Q: What does HSE06 hybrid DFT give for rhombohedral CaNiPd$_3$O$_8$ (space group No. 166)?
A: The magnitude of the largest Ni magnetic moment within atomic spheres is 1.73 μB.

Task: estimate the HSE06 hybrid DFT result for monoclinic Ni$_5$CoBr$_{12}$ (space group No. 12).
Answer: magnitude of the largest Co magnetic moment within atomic spheres 2.67 μB, magnitude of the largest Ni magnetic moment within atomic spheres 1.64 μB and magnitude of the largest Br magnetic moment within atomic spheres 0.14 μB

Task: estimate the HSE06 hybrid DFT result for monoclinic BiCuF$_5$ (space group No. 15).
Answer: magnitude of the largest Cu magnetic moment within atomic spheres 0.82 μB

Q: What does HSE06 hybrid DFT give for triclinic MgCoP$_2$O$_7$ (space group No. 2)?
A: The magnitude of the largest Co magnetic moment within atomic spheres is 2.60 μB.

Task: estimate the HSE06 hybrid DFT result for trigonal TlAgRhF$_6$ (space group No. 149).
Answer: magnitude of the largest Rh magnetic moment within atomic spheres 0.60 μB

Q: What does HSE06 hybrid DFT give for tetragonal CaScCr$_2$O$_8$ (space group No. 119)?
A: The magnitude of the largest Cr magnetic moment within atomic spheres is 0.78 μB.

Q: What does HSE06 hybrid DFT give for monoclinic CsCdMnCl$_5$ (space group No. 15)?
A: The magnitude of the largest Mn magnetic moment within atomic spheres is 4.35 μB.

Q: What does HSE06 hybrid DFT give for monoclinic Mn$_{11}$Fe(PO$_4$)$_{12}$ (space group No. 6)?
A: The magnitude of the largest Fe magnetic moment within atomic spheres is 4.01 μB and the magnitude of the largest Mn magnetic moment within atomic spheres is 3.29 μB.

Q: What does HSE06 hybrid DFT give for orthorhombic Na$_5$MnI$_8$ (space group No. 65)?
A: The magnitude of the largest Mn magnetic moment within atomic spheres is 4.32 μB.

Task: estimate the HSE06 hybrid DFT result for cubic HgPaF$_6$ (space group No. 225).
Answer: magnitude of the largest Hg magnetic moment within atomic spheres 0.36 μB

Q: What does HSE06 hybrid DFT give for rhombohedral Li$_2$MnSnCl$_6$ (space group No. 146)?
A: The magnitude of the largest Mn magnetic moment within atomic spheres is 4.51 μB.

Task: estimate the HSE06 hybrid DFT result for rhombohedral CrNpF$_6$ (space group No. 148).
Answer: magnitude of the largest Np magnetic moment within atomic spheres 3.44 μB and magnitude of the largest Cr magnetic moment within atomic spheres 2.46 μB

Q: What does HSE06 hybrid DFT give for rhombohedral MnSn$_3$Br$_8$ (space group No. 166)?
A: The magnitude of the largest Mn magnetic moment within atomic spheres is 4.58 μB.

Q: What does HSE06 hybrid DFT give for FeAlO3 (space group Pna21)?
A: The magnitude of the largest Fe magnetic moment within atomic spheres is 3.90 μB.

Q: What does HSE06 hybrid DFT give for AgRhF6 (space group P-1)?
A: The magnitude of the largest Rh magnetic moment within atomic spheres is 0.63 μB, the magnitude of the largest Ag magnetic moment within atomic spheres is 0.62 μB and the magnitude of the largest F magnetic moment within atomic spheres is 0.10 μB.

Q: What does HSE06 hybrid DFT give for CsLiMoF6 (space group C2)?
A: The magnitude of the largest Mo magnetic moment within atomic spheres is 1.09 μB.

Task: estimate the HSE06 hybrid DFT result for CeAmV2O8 (space group I-4m2).
Answer: magnitude of the largest Am magnetic moment within atomic spheres 5.49 μB and magnitude of the largest Ce magnetic moment within atomic spheres 0.94 μB

Q: What does HSE06 hybrid DFT give for SrCr3(P2O7)2 (space group P21/c)?
A: The magnitude of the largest Cr magnetic moment within atomic spheres is 3.18 μB.

Q: What does HSE06 hybrid DFT give for monoclinic CuPdF$_4$ (space group No. 14)?
A: The magnitude of the largest Cu magnetic moment within atomic spheres is 0.81 μB.

Q: What does HSE06 hybrid DFT give for CsKAuF6 (space group Cm)?
A: The magnitude of the largest Au magnetic moment within atomic spheres is 0.40 μB and the magnitude of the largest F magnetic moment within atomic spheres is 0.23 μB.

Task: estimate the HSE06 hybrid DFT result for monoclinic SrAg$_2$CrF$_8$ (space group No. 10).
Answer: magnitude of the largest Cr magnetic moment within atomic spheres 2.42 μB, magnitude of the largest Ag magnetic moment within atomic spheres 0.33 μB and magnitude of the largest F magnetic moment within atomic spheres 0.12 μB

Task: estimate the HSE06 hybrid DFT result for orthorhombic CuPd$_3$O$_6$ (space group No. 65).
Answer: magnitude of the largest Cu magnetic moment within atomic spheres 0.77 μB

Q: What does HSE06 hybrid DFT give for monoclinic ordered Rb$_{0.5}$K$_{0.5}$F$_3$ (space group No. 12)?
A: The magnitude of the largest F magnetic moment within atomic spheres is 0.57 μB.

Task: estimate the HSE06 hybrid DFT result for BaUMoO6 (space group C2/c).
Answer: magnitude of the largest Mo magnetic moment within atomic spheres 0.97 μB and magnitude of the largest U magnetic moment within atomic spheres 0.10 μB

Task: estimate the HSE06 hybrid DFT result for monoclinic LiZn$_3$F$_8$ (space group No. 8).
Answer: magnitude of the largest Zn magnetic moment within atomic spheres 0.17 μB and magnitude of the largest F magnetic moment within atomic spheres 0.14 μB

Task: estimate the HSE06 hybrid DFT result for tetragonal CeZrMoO$_6$ (space group No. 102).
Answer: magnitude of the largest Mo magnetic moment within atomic spheres 1.07 μB and magnitude of the largest Ce magnetic moment within atomic spheres 0.13 μB

Q: What does HSE06 hybrid DFT give for TlCaCrCl6 (space group P-31c)?
A: The magnitude of the largest Cr magnetic moment within atomic spheres is 2.78 μB.

Task: estimate the HSE06 hybrid DFT result for cubic Rb$_2$GaCrF$_6$ (space group No. 225).
Answer: magnitude of the largest Cr magnetic moment within atomic spheres 2.45 μB

Q: What does HSE06 hybrid DFT give for triclinic Pb$_2$CoPoO$_6$ (space group No. 2)?
A: The magnitude of the largest Co magnetic moment within atomic spheres is 2.58 μB.

Task: estimate the HSE06 hybrid DFT result for trigonal NaCoAsCl$_6$ (space group No. 149).
Answer: magnitude of the largest Co magnetic moment within atomic spheres 2.69 μB

Q: What does HSE06 hybrid DFT give for rhombohedral Na$_6$AlF$_{12}$ (space group No. 148)?
A: The magnitude of the largest F magnetic moment within atomic spheres is 0.49 μB.

Q: What does HSE06 hybrid DFT give for orthorhombic SnWO$_4$ (space group No. 65)?
A: The magnitude of the largest W magnetic moment within atomic spheres is 0.41 μB.